Simulation summary

We ran r²SCAN+rVV10 on monoclinic AlSbI6 (#12) and found that its unit cell volume (Z = 4) is 1350 Å³.

When monoclinic lithium tetrachlorogallate (#14) is calculated with DFT-r2SCAN, the unit cell volume is 593.3 Å³ and the number of atoms in the cell is 24.

We ran DFT-r2SCAN on BaCo2SnN2 (Pmmm) and found that its unit-cell volume is 104.5 Å³ and its number of formula units Z is 1.

We ran r²SCAN+rVV10 on rhombohedral GeAs2Te4 (#166) and found that its cell volume (hexagonal axes) is 541.4 Å³ and its number of formula units Z is 3.